When Sc4MoSi3 (space group I4/mcm, no. 140) is calculated with DFT (r2SCAN), the elastic tensor component C11 is 219 GPa, the elastic tensor component C12 is 86.4 GPa, the elastic tensor component C13 is 57.2 GPa, the elastic tensor component C33 is 207 GPa, the elastic tensor component C44 is 33.9 GPa and the elastic tensor component C66 is 87.8 GPa. We ran DFT (r2SCAN) on Fe6AlB2 (space group Immm, no. 71) and found that its elastic tensor component C44 is 134 GPa, its elastic tensor component C55 is 54.9 GPa and its elastic tensor component C66 is 131 GPa. We ran DFT (r2SCAN) on Y6C2Se2S (space group C2/m) and found that its elastic tensor component C11 is 176 GPa, its elastic tensor component C12 is 45.6 GPa, its elastic tensor component C13 is 50.8 GPa, its elastic tensor component C22 is 171 GPa, its elastic tensor component C23 is 50.6 GPa and its elastic tensor component C33 is 141 GPa. When CoZr6N4 (space group Cmcm, no. 63) is calculated with DFT (r2SCAN), the elastic tensor component C11 is 379 GPa, the elastic tensor component C12 is 135 GPa, the elastic tensor component C13 is 99.4 GPa, the elastic tensor component C22 is 352 GPa, the elastic tensor component C23 is 119 GPa and the elastic tensor component C33 is 362 GPa. When C4H5ON2I (space group P-1, no. 2) is calculated with r2SCAN+rVV10, the elastic tensor component C24 is -1.6 GPa, the elastic tensor component C25 is 2.2 GPa, the elastic tensor component C26 is -8.6 GPa, the elastic tensor component C34 is -1.0 GPa, the elastic tensor component C35 is -1.0 GPa and the elastic tensor component C36 is 0.2 GPa. We ran r2SCAN+U on Ca2CrRuO6 (space group P2_1/c, no. 14) and found that its elastic tensor component C11 is 291 GPa, its elastic tensor component C12 is 148 GPa, its elastic tensor component C13 is 109 GPa, its elastic tensor component C22 is 298 GPa, its elastic tensor component C23 is 108 GPa and its elastic tensor component C33 is 343 GPa. We ran DFT (r2SCAN) on Ta5FeRu6 (space group Immm, no. 71) and found that its elastic tensor component C44 is 102 GPa, its elastic tensor component C55 is 135 GPa and its elastic tensor component C66 is 88.8 GPa. We ran DFT (r2SCAN) on CaCuAs (space group P-6m2, no. 187) and found that its elastic tensor component C11 is 168 GPa, its elastic tensor component C12 is 57.4 GPa, its elastic tensor component C13 is 24.2 GPa, its elastic tensor component C33 is 113 GPa and its elastic tensor component C44 is 30.0 GPa.